Simulation summary

When Ba2Y2O5 (#46) is calculated with PBEsol, the unit cell volume is 651.1 Å³ and the number of formula units Z is 4.

We ran r²SCAN on Ni2GaGe2Sb (#166) and found that its unit cell volume (hexagonal axes, 36 atoms) is 619.2 Å³.

When nickeline (nickel monoarsenide) is calculated with PBEsol, the unit cell volume is 55.62 Å³ and the number of atoms in the cell is 4.

We ran r2SCAN+D3(BJ) on C16H6N4O4 (#4) and found that its cell volume (60 atoms) is 632.6 Å³ and its volume per atom is 10.54 Å³.

We ran PET-MAD-S 1.6 (machine-learned potential) on face-centered cubic wolfram and found that its unit cell volume is 64.60 Å³ and its number of atoms in the cell is 4.

We ran r²SCAN on Sc3InO2 (#59) and found that its cell volume V is 215.8 Å³ and its number of formula units Z is 2.

When ZrNi4Au (F-43m) is calculated with LDA, the unit cell volume is 298.7 Å³ and the number of formula units Z is 4.

We ran PET-OMat-S (machine-learned potential) on Co4Ni (#71) and found that its unit-cell volume is 108.3 Å³ and its number of formula units Z is 2.

When SrCa3Al6O13 (#160) is calculated with PBEsol, the cell volume V (hexagonal axes) is 1043 Å³ and the number of atoms in the cell is 69.

We ran r²SCAN on RhCu7 (P4/mmm) and found that its cell volume is 94.32 Å³ and its number of atoms in the cell is 8.

When MgCd2ZnTe4 (#25) is calculated with HSE06, the volume of the unit cell is 266.2 Å³, the number of formula units Z is 1 and the volume per atom is 33.28 Å³.

When Zn2VN3 (Cmc21) is calculated with r²SCAN, the volume of the conventional unit cell is 275.0 Å³, the number of formula units Z is 4 and the volume per atom is 11.46 Å³.

When Cd2InSbO6 (#146) is calculated with SevenNet-0+D3(BJ) (machine-learned potential), the unit cell volume (hexagonal axes) is 385.9 Å³ and the number of atoms in the cell is 30.

When KAu(IO3)4 (#1) is calculated with r²SCAN, the unit-cell volume is 298.6 Å³, the number of atoms in the cell is 18 and the volume per atom is 16.59 Å³.

When SrYAgSe3 (Cmcm) is calculated with r²SCAN, the unit-cell volume (24 atoms) is 618.8 Å³.

We ran r²SCAN on Sc2RhPt3Si4 (P-4m2) and found that its cell volume is 159.9 Å³, its number of atoms in the cell is 10 and its volume per atom is 15.99 Å³.

When scandium oxide fluoride (#166) is calculated with MACE-MPA-0 (machine-learned potential), the volume of the conventional unit cell (hexagonal axes) is 199.9 Å³ and the number of formula units Z is 6.

When YAg3S3 (R-3) is calculated with r²SCAN, the unit cell volume (hexagonal axes) is 902.2 Å³, the number of atoms in the cell is 42 and the volume per atom is 21.48 Å³.

We ran PBE on diamond cubic Si (Fd-3m) and found that its unit cell volume is 163.5 Å³ and its number of atoms in the cell is 8.

We ran rev-vdW-DF2 on titanium monoaluminide (#65) and found that its unit cell volume is 64.46 Å³, its number of atoms in the cell is 4 and its volume per atom is 16.12 Å³.

When chromium(V) fluoride (#57) is calculated with r2SCAN+U+rVV10, the cell volume V is 308.6 Å³ and the number of atoms in the cell is 24.

We ran PET-MAD-S 1.6 (machine-learned potential) on NiCu5 (C2/m) and found that its unit cell volume (12 atoms) is 135.0 Å³.

We ran r2SCAN+D3(BJ) on HfSnS2Se2 (#10) and found that its volume of the unit cell (Z = 1) is 147.0 Å³.

We ran PBE on Mn2RhIr (#123) and found that its cell volume (4 atoms) is 53.44 Å³ and its volume per atom is 13.36 Å³.